At the PBEsol+DMFT level, Rh2B(0 0 1) surface (#58) (4.7 Å film) shows a Sommerfeld coefficient γ of 20.850 mJ/(mol K²).

According to PBEsol+DMFT, Pd2Sn4Sb (#166) has a Sommerfeld coefficient γ of 8.568 mJ/(mol K²).